DFT results

r2SCAN+U predicts that Co1 O8 W2 Y1 (P2, no. 3) has a slope of ln(magnetic moment) vs. ln(volume) of 0.11 and a bulk modulus (K) of 123 GPa.